First-principles data

Formula	Symmetry	System	Method	Remark	Result
monoclinic Au6HfZr2	C2/m	-	r2SCAN	-	reflectance (450 nm) 46 %; reflectance (550 nm) 51 %; reflectance (633 nm) 51 %; reflectance (650 nm) 51 %
monoclinic C2H4N8O2Zn	C2/c	-	r2SCAN+rVV10	without LO-TO splitting	top optical phonon 3450 cm⁻¹
orthorhombic Br5C2La4	Immm	-	r2SCAN+rVV10	-	colour CIELAB (L*) 60; colour CIELAB (a*) -6; colour CIELAB (b*) 1; colour CIELAB (C*) 6
Ba2PtAu3In4	P-4m2	-	r2SCAN	-	energy of formation -0.7 eV per atom
monoclinic BiLaO4Zn	P21/c	-	r2SCAN+rVV10	-	energy of formation -2.3 eV per atom
tetragonal CdCuY2	P4/mmm	-	HSE06	-	elastic Debye temperature 265.4 K
monoclinic Cl2FHgTl	P21/m	-	r2SCAN+rVV10	-	hole mass (harmonic mean over directions) 1.546 m_e
Pr3TaO7	Cmcm	-	r2SCAN	-	distance to the next valence band 0.03 eV
orthorhombic GdO3V	Pnma	-	r2SCAN+U	-	bulk modulus 194 GPa
MgCdSe2	Cm	-	r2SCAN-L	-	energy of formation -1.0 eV per atom
monoclinic InO4V	C2/m	inner-shell 3d5/2 electrons of In atoms	HSE06	-	binding energy from the valence band top 439.59 eV
trigonal LaS3Sc2	P-3m1	-	r2SCAN	-	absorption of a small sphere in water (400 to 700 nm) 49 μm²/μm³; absorption of a small sphere in water (700 to 1350 nm) 5.2 μm²/μm³
monoclinic C4F2KO2	P2/c	-	r2SCAN	-	volume 14 Å³ per atom
trigonal Be3Pd2Rh(0001) surface	P-3m1	-	r2SCAN	-	work function 4.5 eV
monoclinic GeO4Rb2Tl2	P21/m	-	r2SCAN+rVV10	-	hole mass (at 2° from c) 1.4 m_e; hole mass (along b) 2.3 m_e; hole mass (at 2° from the normal to the bc plane) 2.7 m_e
tetragonal Mn2TiV	P4/mmm	-	r2SCAN	-	magnetisation 0.23 T; spin polarisation at Fermi level -48 %